With r2SCAN+rVV10, we obtain for NaLuSi2O4(OH)4 [P1] a cell volume V (Z = 1) of 146.2 Å³.
With vdW-DF-C09, we obtain for Sn₃CdSe₄ [C2/m, no. 12] a unit cell volume of 844.0 Å³, a number of atoms in the cell of 32 and a volume per atom of 26.37 Å³.